| Compound | Space group | System | Theory | Remark | Result |
|---|---|---|---|---|---|
| BiInO3 | No. 161 | p-type carriers | HSE06+SOC | - | S at carrier concentration 1e+18 cm⁻³ and T = 600 K 826 μV/K; S at carrier concentration 1e+19 cm⁻³ and T = 600 K 627 μV/K; S at carrier concentration 1e+20 cm⁻³ and T = 600 K 429 μV/K; S at carrier concentration 1e+21 cm⁻³ and T = 600 K 231 μV/K |
| AgNO3 | No. 61 | p-type carriers | HSE06+SOC | - | S at carrier concentration 1e+18 cm⁻³ and T = 600 K 700 μV/K; S at carrier concentration 1e+19 cm⁻³ and T = 600 K 502 μV/K; S at carrier concentration 1e+20 cm⁻³ and T = 600 K 305 μV/K; S at carrier concentration 1e+21 cm⁻³ and T = 600 K 122 μV/K |
| Zn3Al2Se6 | No. 146 | conduction electrons | r2SCAN+SOC | - | S at carrier concentration 1e+18 cm⁻³ and T = 600 K -362 μV/K; S at carrier concentration 1e+19 cm⁻³ and T = 600 K -177 μV/K; S at carrier concentration 1e+20 cm⁻³ and T = 600 K -58 μV/K |
| Cu2O | No. 63 | conduction electrons | HSE06+SOC | - | S at carrier concentration 1e+18 cm⁻³ and T = 600 K -603 μV/K; S at carrier concentration 1e+19 cm⁻³ and T = 600 K -406 μV/K; S at carrier concentration 1e+20 cm⁻³ and T = 600 K -213 μV/K; S at carrier concentration 1e+21 cm⁻³ and T = 600 K -63 μV/K |
| SbAsTe3 | C2/m | electrons | r2SCAN+SOC | The undoped crystal's own electrons and holes change the coefficient by 10 μV/K or more up to 10¹⁸ per cm³ at 300 K, up to 10¹⁹ at 600 K and up to 10²⁰ at 900 K, and the second set's often at heavier doping and lower temperature too. Those values hang on the gap, and on giving electrons and holes the same relaxation time. r2SCAN usually makes a gap too narrow. HSE06 gives these bands a gap of 0.35 eV | S at carrier concentration 1e+18 cm⁻³ and T = 600 K -65 μV/K; S at carrier concentration 1e+19 cm⁻³ and T = 600 K -186 μV/K; S at carrier concentration 1e+20 cm⁻³ and T = 600 K -166 μV/K; S at carrier concentration 1e+21 cm⁻³ and T = 600 K -54 μV/K |
| ZnPdTeO6 | No. 163 | conduction electrons | r2SCAN+SOC | - | S at carrier concentration 1e+18 cm⁻³ and T = 600 K -761 μV/K; S at carrier concentration 1e+19 cm⁻³ and T = 600 K -563 μV/K; S at carrier concentration 1e+20 cm⁻³ and T = 600 K -365 μV/K; S at carrier concentration 1e+21 cm⁻³ and T = 600 K -174 μV/K |
| PbSbF7 | No. 2 | p-type carriers | HSE06+SOC | - | S at carrier concentration 1e+18 cm⁻³ and T = 600 K 765 μV/K; S at carrier concentration 1e+19 cm⁻³ and T = 600 K 567 μV/K; S at carrier concentration 1e+20 cm⁻³ and T = 600 K 370 μV/K; S at carrier concentration 1e+21 cm⁻³ and T = 600 K 182 μV/K |
| Ag2VO2(PO4) | C2/m | holes | r2SCAN+SOC | The holes are so heavy that they may hop rather than move in bands, which the calculation assumes | S at carrier concentration 1e+18 cm⁻³ and T = 600 K 786 μV/K; S at carrier concentration 1e+19 cm⁻³ and T = 600 K 587 μV/K; S at carrier concentration 1e+20 cm⁻³ and T = 600 K 389 μV/K; S at carrier concentration 1e+21 cm⁻³ and T = 600 K 193 μV/K |